Calculated properties

crystal  symmetry  system  functional  remark  result  experimental value
ordered MgTe<sub>0.25</sub>Se<sub>0.75</sub>  Pm-3m, No. 221  -2% biaxial strain in the (111) plane  PBEsol+D3(BJ)-ATM  -  lowest zone-center optical phonon frequency (negative if imaginary) 48.19 1/cm  -
SrGe5Br12  C2/m  -  r2SCAN+rVV10 shifted to the HSE06 gap  -  RI (λ = 589 nm, ⊥ ab plane) 2.38; refractive index n along [010] at λ = 589 nm 2.48; a-axis refractive index at 589 nm 2.48  -
ordered Hf<sub>0.25</sub>Ti<sub>0.75</sub>C  Pm-3m, No. 221  (110) slab, outermost layer a half-occupied layer of Ti<sub>2</sub>C<sub>2</sub>, subsurface HfTiC<sub>2</sub>  r²SCAN  -  outward relaxation of surface Ti atoms relative to the slab center -0.24 Å; outward relaxation of surface C atoms relative to the slab center -0.13 Å  -
magnesium gallium oxide MgGa<sub>4</sub>O<sub>7</sub>  C2/c, No. 15  oxygen interstitial  HSE  -  (−1/−2) double acceptor level above the valence band 3.07 eV; (−1/−2) double acceptor level below the conduction band 1.43 eV  -
Nb3As  Pm-3n  -  revTPSS  doubtful  mean density of states in a window of roughly ±0.2 eV centred on E<sub>F</sub> 0.548 states/eV per atom  -
Ga2Se2S  Cc  -  r²SCAN  -  ratio of bulk to shear moduli (K/G) 1.45; P-wave velocity V<sub>P</sub> 3.91 km/s; shear wave velocity 2.35 km/s; Debye sound velocity v<sub>D</sub> 2.60 km/s; Debye temperature 268 K; κ<sub>L</sub>,min 0.58 W/m-K  -
calcium cobalt carbide Ca<sub>4</sub>Co<sub>3</sub>C<sub>5</sub>  P-1, No. 2  -  r²SCAN  -  avg. Bader charge (Ca) 1.43 e; avg. Bader charge (Co) -0.13 e; avg. Bader charge (C) -1.07 e  -
intermetallic SrZnGa<sub>3</sub>  I-4m2, No. 119  -  r²SCAN  -  elastic stiffness C11 106 GPa; elastic stiffness C12 27.0 GPa; elastic stiffness C13 39.2 GPa; elastic stiffness C33 115 GPa; elastic stiffness C44 43.7 GPa; elastic stiffness C66 37.9 GPa  -
magnesium chromium cobalt phosphide MgCrCo<sub>2</sub>P<sub>2</sub>  P2<sub>1</sub>/m, No. 11  (11-2) slab  r²SCAN  -  surface energy γ 1.40 J m⁻²  -
Zn<sub>2</sub>GeF<sub>8</sub>  C2/m, No. 12  -  r²SCAN  -  Fröhlich polaron constant α of conduction electrons 3.99; electron polaron binding energy 186 meV; electron polaron effective mass 1.2 m₀; average LO phonon energy 44 meV  -
beta-silylpotassium  Pnma, No. 62  -  r²SCAN  -  low-frequency dielectric constant 6.7  -
ordered Mg<sub>0.8</sub>Zn<sub>0.2</sub>O  C2/m, No. 12  hydrogen in an interstitial position, in the growth that favours it most  r2SCAN with HSE06 band edges  -  ΔE<sub>f</sub>(q = 0) with the Fermi energy at the VBM 4.20 eV; ΔE<sub>f</sub>(q = -1) with the Fermi energy at the VBM 8.00 eV  -
ordered Ta<sub>0.5</sub>Nb<sub>2.5</sub>Sb  P-4m2, No. 115  -  r²SCAN  -  real part of the relative permittivity at 633 nm 6.4; Im(ε) at 633 nm 27  -
cesium silver uranium telluride CsAgUTe<sub>3</sub>  Cmcm, No. 63  -  r2SCAN+rVV10  -  ratio of bulk to shear moduli (K/G) 1.61; P-wave velocity V<sub>P</sub> 2.60 km/s; shear wave velocity 1.52 km/s; Debye sound velocity v<sub>D</sub> 1.68 km/s; Debye temperature 152 K; κ<sub>L</sub>,min 0.29 W/m-K  -
Si/GeSn (Sn fraction 0.125) heterojunction, strained to Ge (110)  -  -  HSE06 + spin-orbit coupling  -  conduction band offset (Ge<sub>0.875</sub>Sn<sub>0.125</sub> relative to Si) 0.255 eV; valence band offset (Si relative to Ge<sub>0.875</sub>Sn<sub>0.125</sub>) -0.835 eV; calculated band gap of Si 0.845 eV; calculated band gap of Ge<sub>0.875</sub>Sn<sub>0.125</sub> 0.266 eV  -
intermetallic Pd<sub>4</sub>Ni  -  (001)-cut slab, about 9 Å thick ({100} on the underlying cubic axes), with Li for the outermost Pd  r²SCAN  -  electron work function 2.99 eV  -
C<sub>2</sub>H<sub>10</sub>Cr<sub>2</sub>N<sub>2</sub>O<sub>7</sub>  C2/c, No. 15  -  r2SCAN+U+rVV10  -  density of states effective mass for electrons 12 m₀; conduction band effective density of states N<sub>c</sub> at 300 K 9.8e+20 cm⁻³; energy separation to the next conduction band 0.00 eV; hole eff. mass 9.3 m₀; hole density-of-states effective mass 9.6 m₀; valence-band effective DOS at 300 K 7.5e+20 cm⁻³  -
cesium ruthenium oxide Cs<sub>4</sub>RuO<sub>4</sub>  C2/m, No. 12  -  r2SCAN+rVV10  -  calculated band-gap energy 0.62 eV  -
lanthanum gallium germanide La<sub>8</sub>Ga<sub>2</sub>Ge  C2/m, No. 12  -  r²SCAN  -  bulk modulus B<sub>0</sub> 39 GPa  -
C<sub>16</sub>H<sub>11</sub>FO<sub>4</sub>  P-1, No. 2  -  r2SCAN+rVV10 shifted to the HSE06 gap  -  direct-transition absorption onset at α = 1 × 10⁴ cm⁻¹ 2.85 eV; calculated absorption onset energy minus bandgap 0.00 eV; direct-transition absorption onset at α = 10 × 10⁴ cm⁻¹ 2.98 eV; α<sub>dir</sub>(589 nm) 0.00 per μm; ideal solar cell efficiency η (thickness L = 0.5 μm, direct absorption) 6.3 %  -
AgPd2F5  C2/m  -  r²SCAN  -  avg. Bader charge (Ag) 0.84 e; avg. Bader charge (Pd) 1.19 e; avg. Bader charge (F) -0.64 e  -
intermetallic NiSn  P6<sub>3</sub>/mmc, No. 194  -0.75% uniaxial strain along [0001]  r²SCAN  -  lattice parameter a 3.956 Å; lattice parameter c 5.005 Å; crystal density 8.686 g/cc; mean distance to the closest neighbouring atom 2.553 Å; minimum distance from Sn to its nearest neighbors 2.604 Å; longest Sn bond length in the first coordination shell 2.604 Å  unstrained NiSn (NiAs type, P63/mmc): a = 4.048, c = 5.123 Å (298 K)
Sr2Ir3AgSn4  P-4m2  -  r²SCAN  -  real part of the relative permittivity at 633 nm -6.1; Im(ε) at 633 nm 11  -
ordered Ga<sub>0.75</sub>Al<sub>0.25</sub>P  P-43m, No. 215  magnesium replacing aluminum  HSE  -  (0/−1) acceptor level above the valence band 0.08 eV; (0/−1) acceptor level below the conduction band 2.22 eV  -
intermetallic LaPdZnAl<sub>2</sub>  Imm2, No. 44  -  r²SCAN  -  bandwidth of hyperbolic dispersion 0.00 eV; average interband ε₂ between 800 and 2500 nm 40  -
P61 In2Se3(10-10) on Pm-3m BaSnO3(110)  -  -  r2SCAN+rVV10 with HSE06 band edges  -  valence band offset (In<sub>2</sub>Se<sub>3</sub> relative to BaSnO<sub>3</sub>) 1.81 eV; conduction band offset (In<sub>2</sub>Se<sub>3</sub> relative to BaSnO<sub>3</sub>) 1.09 eV  -
lanthanum yttrium oxide LaY<sub>7</sub>O<sub>12</sub>  C2/c, No. 15  hydrogen in an interstitial position, in the growth that favours it most  r2SCAN with HSE06 band edges  further charges may be stable  ΔE<sub>f</sub>(q = +1) with the Fermi energy at the VBM -1.96 eV; ΔE<sub>f</sub>(q = -1) with the Fermi energy at the VBM 4.58 eV  -
intermetallic Ta<sub>2</sub>W<sub>3</sub>Mo<sub>4</sub>  P-3m1, No. 164  -  MACE-MPA-0 (machine-learned potential)  -  lowest zone-center optical phonon frequency (negative if imaginary) 115.2 1/cm  -
intermetallic La<sub>6</sub>Zn<sub>5</sub>Al  Cmmm, No. 65  -  r²SCAN  -  elastic shear modulus 26.0 GPa; Young's modulus 66.0 GPa; Poisson's ratio ν 0.27; crystal density 6.16 g/cc; hydrostatic bulk modulus 48.3 GPa; universal anisotropy index A^U 1.0  -
KAlSe2  C2/c  -  r2SCAN+rVV10  -  Al–Se nearest-neighbor distance 2.39 Å; K–Se nearest-neighbor distance 3.32 Å  -
a-As<sub>40</sub>Se<sub>60</sub> (at.%)  -  -  r2SCAN+rVV10  a learned potential made the glass  mean Born effective charge of arsenic 1.72 e; mean Born effective charge of selenium -1.15 e  -
C<sub>20</sub>H<sub>24</sub>N<sub>2</sub>  P-1, No. 2  -  r2SCAN+rVV10  -  electron band mass 29.00 m₀  -